DFT (PBEsol) gives RbFeF6 (R-3) (remark: other calculations of this phase find no net moment) a total magnetic moment of 3.00 μB/formula unit.
r²SCAN+rVV10 predicts that KLi2WO3F3 (P3) has a total magnetic moment of 0.00 μB/formula unit.
hybrid DFT (HSE06) predicts that PuS (Pm-3m) (remark: another spin order may be lower) has a total magnetic moment of 6.0 μB/formula unit.
DFT (r2SCAN) predicts that SrMn₃S₄ (P2/c) has a total magnetic moment of 0.00 μB/formula unit.
PBE+D3 predicts that rock salt EuS (Fm3̄m) has a total magnetic moment of 6.95 μB/formula unit.
DFT (r2SCAN) gives Np₂Rh₂Zn (P4/mbm) (remark: another spin order may be lower) a total magnetic moment of 7.06 μB/formula unit.
r²SCAN+rVV10 gives KBa₄Nb₃S₁₂ (P1) a total magnetic moment of 0.00 μB/formula unit.
r²SCAN+U predicts that Hf₂TiO₅ (Pca2₁) has a total magnetic moment of 0.00 μB/formula unit.
DFT (r2SCAN) gives Li₂S₂O₇ (Pnma) a total magnetic moment of 0.00 μB/formula unit.
DFT (r2SCAN) gives CoPdNi₄ (P4mm) (remark: another spin order may be lower) a total magnetic moment of 5.19 μB/formula unit.
MS-PBEl gives MoNi₇ (Fm3̄m) a total magnetic moment of 2.12 μB/formula unit.
PBE0 predicts that Hf₃SnO₈ (P2) has a total magnetic moment of 0.00 μB/formula unit.